First-principles data

BiCrO3 (bismuth chromite) (R3c) | LAK | net moment: 0.00 μB/atom; vs lab value: BiCrO3 (C2/c): saturation moment per atom 0.01 μB (in a saturating field, approximate weak net moment of antiferromagnet, below 120 K)
AlGaN2(0001)/IrO2 interface | DFT-r2SCAN | interface energy: -2.37 J/m²
Al3Cu7 (Cm) | DFT-PBEsol | energy of formation: -0.12 eV/atom
double perovskite Pb2MgTeO6 (Fm-3m), (110) surface | DFT-r2SCAN (remark: about 1.2 eV less on a face of like energy; the crystal distorts in a learned potential) | surface semilocal electron affinity: 3.00 eV | surface semilocal ionisation energy: 6.51 eV
SrZn3Ga (I4mm) | PET-OMat-S (machine-learned potential) | lowest optical phonon at the zone centre (negative if imaginary): 58.34 cm⁻¹
TiS2 (P63mc), electrons | HSE06 + spin-orbit coupling | Seebeck coefficient at 600 K (doping 1e+18 per cm³): -601 μV/K | Seebeck coefficient at 600 K (doping 1e+19 per cm³): -552 μV/K | Seebeck coefficient at 600 K (doping 1e+20 per cm³): -356 μV/K | Seebeck coefficient at 600 K (doping 1e+21 per cm³): -160 μV/K
Mn2As2O7 (C2/m), (110) surface, ending in 2 O over Mn, from the bulk band edges | DFT-HSE06 | surface electron affinity: 3.53 eV
MoNi12In3 (P4/mmm) | DFT-r2SCAN | electrons per atom (filled shells, In 5p): 2.5 | band centre from the Fermi level (filled shells, In 5p): -4.10 eV
CaCN2 (calcium cyanamide) (Pnma), (100) surface, top layer N, then C, from the bulk band edges | DFT-r2SCAN | surface electron affinity: 0.95 eV
CuMgInTe3 (Cm), at 300 K | r²SCAN+rVV10 | lattice thermal conductivity (a): 5.7 W/(m K) | lattice thermal conductivity (b): 7.2 W/(m K) | lattice thermal conductivity (c): 5.5 W/(m K)
Mg2Pt6B (Fm-3m) | DFT-r2SCAN | lattice constant a: 8.080 Å
PtGeSeS2 (C2/m), electrons | HSE06 + spin-orbit coupling | Seebeck coefficient at 300 K (doping 1e+18 per cm³): -376 μV/K | Seebeck coefficient at 300 K (doping 1e+19 per cm³): -188 μV/K | Seebeck coefficient at 300 K (doping 1e+20 per cm³): -58 μV/K
Ag2ZnGeS2Se2 (Fmm2) | PET-OMAD-S (machine-learned potential) | lowest optical phonon at the zone centre (negative if imaginary): 42.65 cm⁻¹
WTe3O12 (P-1) | DFT-r2SCAN | electrons per atom (filled shells, W 5d): 3.0 | band centre from the valence band top (filled shells, W 5d): -4.32 eV | electrons per atom (filled shells, Te 5s): 0.6 | band centre from the valence band top (filled shells, Te 5s): -10.00 eV | electrons per atom (filled shells, Te 5p): 1.2 | band centre from the valence band top (filled shells, Te 5p): -5.92 eV
Sb2Te2Se on WS2 | r²SCAN+rVV10 | binding energy: 15.9 meV/Å² | spacing: 3.53 Å | interface dipole: -0.0353 eV
6H-perovskite Ba3MgSb2O9, Li incorporated on the Mg sublattice | r²SCAN with HSE06 band edges (remark: further charges may be stable) | zero phonon line (electron capture at charge 0): 4.03 eV | relaxation energy (electron capture at charge 0): 1.15 eV | mean phonon energy (electron capture at charge 0): 50 meV | lower bound on the Huang Rhys factor (electron capture at charge 0): 23.0 | classical barrier to nonradiative capture (electron capture at charge 0): 1.80 eV | emission peak if radiative (electron capture at charge 0): 2.88 eV